PET-MAD-S 1.6 (machine-learned potential) gives ScIrGa (P-6m2) a lowest optical phonon frequency at Γ (imaginary shown as negative) of 106.5 cm-1.

DFT (r2SCAN) gives a (001) slab of CsHSi2O5 (Pnma) (outermost layer a half layer of H, subsurface Cs, from the bulk band edges) a valence band maximum below the vacuum level of 5.85 eV.

DFT (r2SCAN) predicts that AgInGa4 (C2/m) has a Re ε_r at 633 nm wavelength of -35 and an absorptive part ε_2 of the complex permittivity for 633 nm light of 29.

DFT (r2SCAN) predicts that La3Pd12Ga (P4/mmm) has an imaginary part of the interband dielectric function at 3 eV of 19 and an imaginary part of the interband dielectric function at 5 eV of 10.

HSE06 + spin-orbit coupling predicts that holes in Pt3Ge (I4/mcm) has a Seebeck coefficient at 900 K and a carrier concentration of 1e+18 cm⁻³ of 23 μV/K, a Seebeck coefficient at 900 K and a carrier concentration of 1e+19 cm⁻³ of 24 μV/K, a Seebeck coefficient at 900 K and a carrier concentration of 1e+20 cm⁻³ of 34 μV/K and a Seebeck coefficient at 900 K and a carrier concentration of 1e+21 cm⁻³ of 86 μV/K.

SevenNet-l3i5 (machine-learned potential) predicts that AgHg2BSe2S2 (Pmn21) has a lowest optical phonon frequency at Γ (imaginary shown as negative) of 18.26 cm-1.

r²SCAN shifted to the HSE06 gap predicts that elpasolite Cs2KGaF6 has a refractive index in the long-wavelength limit of 1.49, an optical permittivity ε_opt of 2.22, a 589 nm refractive index of 1.50, a ν_d of 95, a direct absorption edge (α = 1 μm⁻¹) of 8.94 eV and a calculated absorption threshold measured from the band-gap energy of 0.25 eV.

DFT (r2SCAN) gives a neutral vacant yttrium site (Va_Y) in YBiO2F2 (P-4m2) (Y-rich) a formation energy of the unrelaxed defect of 14.56 eV and a total moment difference (final − initial) of 1 μ_B.

DFT (r2SCAN) predicts that CuNiIrS4 (Imma) has a second-order elastic constant C11 of 180 GPa, a second-order elastic constant C12 of 74.8 GPa, a second-order elastic constant C13 of 89.1 GPa, a second-order elastic constant C22 of 194 GPa, a second-order elastic constant C23 of 93.4 GPa and a second-order elastic constant C33 of 172 GPa.

DFT (r2SCAN) gives NiScON (P4/mmm) a formation enthalpy of -1.72 eV atom⁻¹.

r²SCAN+rVV10 gives CsFeS2 (Immm) a shortest Fe–S distance of 2.22 Å and a shortest Cs–S distance of 3.44 Å.

TASK gives CaPb2Te3 (I4/mmm) a calculated bandgap of 1.98 eV.

r²SCAN + spin-orbit coupling gives conduction-band electrons in Mg3Al14O24 (Cm) a highest power factor normalised by the relaxation time at room temperature of 2.6 ×10¹⁰ W/(m K² s), a highest power factor normalised by the relaxation time at 600 K of 7.3 ×10¹⁰ W/(m K² s) and a highest power factor normalised by the relaxation time at 900 K of 13 ×10¹⁰ W/(m K² s).

DFT (PBEsol) predicts that Ti2V3Fe (R-3m) has an average DOS within approximately ±0.4 eV of the Fermi level of 1.095 states/eV per atom.

r²SCAN+rVV10 gives C8H20Cl4O6Tc (Fdd2) a magnetic moment per atom of 0.08 Bohr magnetons per atom.

DFT (r2SCAN) gives La3Sc5O12 (Ia-3d) a mean Bader atomic volume of lanthanum of 18.1 Å³, a mean Bader atomic volume of scandium of 9.4 Å³ and a mean Bader atomic volume of oxygen of 15.3 Å³.

AM05 predicts that PdAl2Se4 (I-42m) has a formation enthalpy of -0.51 eV atom⁻¹.

r²SCAN+rVV10 predicts that a (011) slab of Rb2AgVS4 (Fddd) (outermost layer Rb, subsurface S, from the bulk band edges) has a valence band maximum below the vacuum level of 4.14 eV.

r²SCAN+rVV10 gives Cs4GeS4 (P42/nmc) a modulus of the germanium nuclear quadrupole coupling e²Qq/h of 4.34 MHz, a Ge NQR frequency ν_NQR (highest line) of 0.723 MHz, an electric field gradient V_zz at S of 15.3 ×10²¹ V/m², an EFG asymmetry (S) of 0.13, a modulus of the sulfur nuclear quadrupole coupling e²Qq/h of 25.7 MHz and a S NQR frequency ν_NQR (highest line) of 12.9 MHz.

DD-RSH-CAM predicts that N on O's site in SmOF (R-3m) (remark: further charges may be stable; 4f levels left out) has a (3+/2+) level relative to the valence band maximum of 2.79 eV, a (3+/2+) level's depth below the conduction band minimum of 5.21 eV, a (2+/0) level relative to the valence band maximum of 3.42 eV, a (2+/0) level's depth below the conduction band minimum of 4.58 eV, a (0/1−) level relative to the valence band maximum of 3.57 eV and a (0/1−) level's depth below the conduction band minimum of 4.42 eV.

r²SCAN+U+rVV10 gives RbTi2Cl8 (P-1) an unscreened plasma frequency of 0.25 eV, an rms band velocity at the Fermi level of 0.22 ×10⁵ m/s, a λ × ρ_0 of 197 ×10⁻¹⁶ Ω m², a lowest Drude plasma frequency of 0.16 eV, a maximum Drude plasma frequency of 0.32 eV and a ρλ along the most favorable axis of 125 ×10⁻¹⁶ Ω m².

r²SCAN with HSE06 band edges predicts that Nb vacancy in CuNbS3 (Pnma) (in the growth that favours it most) has a defect formation energy at the valence band maximum (q = +1) of 1.39 eV, a defect formation energy at the valence band maximum (q = -1) of 2.62 eV, a defect formation energy at the valence band maximum (q = -2) of 4.02 eV, a defect formation energy at the valence band maximum (q = -3) of 5.18 eV and a defect formation energy at the valence band maximum (q = -5) of 7.40 eV.

r²SCAN + spin-orbit coupling predicts that C3H6ClN3 (P21/c) has a hole-band spin splitting of 0.00 meV, a k-linear spin-splitting coefficient of the valence band of 0.00 eV Å, a conduction band spin-splitting energy of 0.00 meV and a CB spin-splitting coefficient α of 0.00 eV Å.

rev-vdW-DF2 gives ZrTeSe4 (C2/m) (+3% biaxial strain in the (100) plane, other dimensions held) a reciprocal of the direction-averaged inverse hole effective mass of 0.513 m₀, a ΔE vs. the undeformed cell of 16.37 meV per atom and a mean biaxial stress (tension positive) of 3.138 GPa.

DFT (r2SCAN) predicts that the (11-1) surface of AgO (P21/c) has a surface energy per unit area of 0.87 J/m^2.

r²SCAN with HSE06 band edges predicts that sulfur on the oxygen site (S_O) in Hg2P2O7·2H2O (P-1) (site 2i at 0.16 0.76 0.02) (remark: further charges may be stable) has a no. of unpaired e⁻ (charge +1) of 1 and a no. of unpaired e⁻ (charge 0) of 0.00.

Stillinger-Weber (force field) gives Cd5Zn2S6Se (R3m) an arithmetic mean of the Voigt and Reuss shear moduli of 39.97 GPa, a polycrystalline Young's modulus (Hill) of 100.4 GPa, an elastic stiffness constant C11 of 125.6 GPa, an elastic stiffness constant C12 of 40.60 GPa, an elastic stiffness constant C13 of 38.22 GPa and an elastic stiffness constant C33 of 129.8 GPa.

r²SCAN+rVV10 predicts that the tetragonal FePt(101)/C15 YRh2(111) interface has an ideal work of separation of 3.59 J/m^2, a smallest cross-interface atomic separation of 2.63 Å and a contact potential difference of 1.29 eV.

r²SCAN+U predicts that Mn2O3F (C2) has a mean Bader atomic volume of manganese of 7.2 Å³, a mean Bader atomic volume of oxygen of 11.6 Å³ and a mean Bader atomic volume of fluorine of 11.1 Å³.

DFT (r2SCAN) gives Sc3ZrP4 (Cmmm) a Fermi-level density of states of 0.21 per eV per atom.

DFT (r2SCAN) predicts that Ti2VAu (P42/mmc) (remark: without LO-TO splitting) has a maximum zone-center phonon frequency (no LO-TO splitting) of 356 cm-1.

r²SCAN+rVV10 predicts that Ba8As5At (I-4) has a mean net atomic charge of Ba from Bader analysis of 1.27 e, a mean net atomic charge of As from Bader analysis of -1.86 e and a mean net atomic charge of At from Bader analysis of -0.81 e.